Li₆Ir₂Ge in R3̄m was studied in DFT-r2SCAN, where its cell volume V (hexagonal axes) equals 360.7 Å³ and its number of formula units Z equals 3. Ga₃SbAs₄ in P3m1 was studied in DFT-r2SCAN, where its cell volume V (Z = 1) equals 203.5 Å³ and its volume per atom equals 25.44 Å³. CsAcMo₂O₈ in I4/m was studied in DFT-r2SCAN, where its cell volume V (Z = 2) equals 440.4 Å³. Within r2SCAN+rVV10, Ba2MnS3 in Pnma is found to have a cell volume V (Z = 4) of 644.4 Å³. Ba2MgS2Br2 in I4/mmm was studied in PET-OMat-S (machine-learned potential), where its cell volume V equals 421.0 Å³ and its number of formula units Z equals 2. Within DFT-PBEsol, Sb₂SeSI₂ in Pmn2₁ is found to have a cell volume V (12 atoms) of 393.3 Å³ and a volume per atom of 32.77 Å³. Within SCAN, fcc In is found to have a cell volume V of 102.7 Å³, a number of atoms in the cell of 4 and a volume per atom of 25.67 Å³. Within DFT-r2SCAN, HfWCS in P6̄m2 is found to have a cell volume V of 111.0 Å³ and a number of atoms in the cell of 8.